First-principles data

r2SCAN + SOC predicts that n-type conduction in alpha-zirconium(II) iodide [No. 11] (remark: The undoped crystal's own electrons and holes change the coefficient by 10 μV/K or more up to 10¹⁸ per cm³ at 300 K, up to 10²⁰ at 600 K and up to 10²⁰ at 900 K, and the second set's often at heavier doping and lower temperature too. Those values hang on the gap, and on giving electrons and holes the same relaxation time. r2SCAN usually makes a gap too narrow) has a Seebeck coefficient at 300 K (doping 1e+18 per cm³) of -493 μV/K, a Seebeck coefficient at 300 K (doping 1e+19 per cm³) of -430 μV/K, a Seebeck coefficient at 300 K (doping 1e+20 per cm³) of -240 μV/K and a Seebeck coefficient at 300 K (doping 1e+21 per cm³) of -84 μV/K. r2SCAN + SOC predicts that holes in the valence band of monoclinic La2Ta2O7F2 [No. 12] has a Seebeck coefficient at 300 K (doping 1e+18 per cm³) of 690 μV/K, a Seebeck coefficient at 300 K (doping 1e+19 per cm³) of 492 μV/K, a Seebeck coefficient at 300 K (doping 1e+20 per cm³) of 293 μV/K and a Seebeck coefficient at 300 K (doping 1e+21 per cm³) of 95 μV/K.